Computed values

1. RaAcPt₂ in P2₁/m: r2SCAN meta-GGA density ρ 11.74 g cm⁻³, formation energy with respect to competing phases 13 meV/atom, atomisation energy per atom 5.09 eV/atom, D(E_F) 0.44 per eV per atom
2. AgRhRuBr₆ in Fdd2: r2SCAN+rVV10 density ρ 5.81 g cm⁻³, formation energy with respect to competing phases 71 meV/atom, atomisation energy per atom 3.13 eV/atom